Calculated properties

α-quartz GeO<sub>2</sub> in No. 152 was studied in r2SCAN meta-GGA, where its lowest zone-center optical phonon frequency (negative if imaginary) equals 121.1 1/cm.

Within DFT-LDA, SnGe<sub>7</sub> in No. 121 is found to have a lowest zone-center optical phonon frequency (negative if imaginary) of 70.25 1/cm.

AlGa<sub>2</sub>Sb<sub>3</sub> in No. 36 was studied in r2SCAN meta-GGA, where its lowest zone-center optical phonon frequency (negative if imaginary) equals 45.27 1/cm, its average κ<sub>L</sub> at room temperature equals 36.63 W m⁻¹ K⁻¹ and its average lattice thermal conductivity of the isotopically pure crystal at room temperature equals 37.33 W m⁻¹ K⁻¹.

Sn<sub>2</sub>ZrS<sub>4</sub>Se<sub>2</sub> in No. 156 (-1.5% uniaxial strain along [11-20]) was studied in HSE06+D3(BJ), where its lowest zone-center optical phonon frequency (negative if imaginary) equals 26.65 1/cm.